Formula & Symmetry & Functional & Remark & Result \\
\hline
FePdPt$_{4}$Sb & No. 123 & MACE-MPA-0 (machine-learned potential) & - & unit cell volume (7 atoms) 118.3 Å³ \\
B$_{2}$BeO$_{6}$Si & No. 1 & HSE06 & - & cell volume V (Z = 1) 92.40 Å³ \\
GaSiTe & No. 166 & r2SCAN+D4 & - & cell volume (hexagonal axes) 481.1 Å³; number of formula units Z 6 \\
MoSSe$_{3}$W & No. 156 & GFN1-xTB (tight binding) & - & unit cell volume 112.6 Å³; number of formula units Z 1 \\
Mg32CrV7O40 & P4/m & r2SCAN+U & - & conventional cell volume (Z = 1) 760.0 Å³ \\
CdMg$_{2}$Se$_{5}$Zn$_{2}$ & No. 44 & r2SCAN & - & unit cell volume 505.0 Å³; number of formula units Z 2 \\
FeH$_{2}$O$_{4}$Sc & No. 43 & r2SCAN+U & - & cell volume V 563.8 Å³; number of atoms in the cell 64 \\
NiS & No. 225 & HISS & - & volume of the unit cell 101.8 Å³; number of formula units Z 4 \\
TaTiS2Se2 & C2/m & PBE+D3(BJ) & - & cell volume (Z = 2) 235.9 Å³ \\
GeIrLi & No. 62 & r2SCAN & - & cell volume 189.4 Å³; number of formula units Z 4; volume per atom 15.78 Å³ \\
Al$_{2}$O$_{6}$SnSr & No. 123 & MACE-MPA-0 (machine-learned potential) & - & unit cell volume (10 atoms) 108.6 Å³ \\
VSi2 & I4/mmm & PBEsol & - & unit cell volume 75.12 Å³; number of atoms in the cell 6 \\
BiCl$_{6}$Tb & No. 5 & r2SCAN+rVV10 & - & conventional cell volume 488.6 Å³; number of atoms in the cell 16; volume per atom 30.54 Å³ \\
HgTe & No. 216 & OFR2 & - & cell volume 276.6 Å³; number of formula units Z 4 \\
C$_{2}$In$_{2}$Sr$_{3}$Zr$_{3}$ & No. 115 & PBEsol & - & cell volume (10 atoms) 230.2 Å³; volume per atom 23.02 Å³ \\
ClF$_{2}$V & No. 12 & r2SCAN+U+rVV10 & - & unit cell volume 266.9 Å³; number of atoms in the cell 16; volume per atom 16.68 Å³ \\
MnCoCuNi & Pmmm & BEEF-vdW & doubtful & unit cell volume (4 atoms) 47.74 Å³; volume per atom 11.93 Å³ \\
Br$_{2}$CaCl$_{2}$CsRb & No. 107 & PBEsol & - & cell volume 494.3 Å³; number of formula units Z 2 \\
AlAs$_{2}$Ti & No. 115 & PBE & - & cell volume 97.11 Å³; number of formula units Z 1; volume per atom 24.28 Å³ \\
Ca$_{3}$H$_{7}$Re & No. 194 & PBEsol & - & conventional cell volume 277.5 Å³; number of formula units Z 2; volume per atom 12.61 Å³ \\
Co$_{2}$CuNi$_{3}$ & No. 123 & r2SCAN & - & cell volume 64.25 Å³; number of formula units Z 1; volume per atom 10.71 Å³ \\
ClNa$_{3}$O$_{4}$W & No. 129 & B3LYP & - & volume of the unit cell (18 atoms) 308.3 Å³ \\
Cu$_{2}$Fe$_{13}$Si$_{4}$ & No. 65 & r2SCAN & - & conventional cell volume 858.0 Å³; number of atoms in the cell 76 \\
EuIr$_{2}$ & No. 227 & MACE-MPA-0 (machine-learned potential) & - & cell volume V (Z = 8) 449.5 Å³ \\
alpha2-GaTi$_{3}$ & - & PBEsol & - & cell volume (8 atoms) 125.7 Å³ \\
IrNb$_{5}$ & No. 10 & rMS-RPBEl & - & volume of the unit cell (Z = 1) 102.4 Å³ \\
Al$_{4}$GaZn & No. 63 & r2SCAN & - & cell volume (Z = 4) 406.1 Å³ \\
Ti2Ni3PdSi2Ge2 & C2 & r2SCAN & - & unit-cell volume (Z = 2) 278.7 Å³ \\
Fe$_{3}$O$_{6}$Sc & No. 4 & r2SCAN+U & - & unit cell volume 444.8 Å³; number of atoms in the cell 40; volume per atom 11.12 Å³ \\
Hf$_{3}$NaO$_{6}$ & No. 8 & SevenNet-0 (machine-learned potential) & - & unit-cell volume (20 atoms) 258.8 Å³ \\
C$_{5}$HfNbTa$_{2}$Zr & No. 44 & r2SCAN & - & unit cell volume 234.9 Å³; number of atoms in the cell 20; volume per atom 11.75 Å³ \\
1T-NiTe$_{2}$ & - & SevenNet-0 (machine-learned potential) & - & conventional cell volume (3 atoms) 69.66 Å³ \\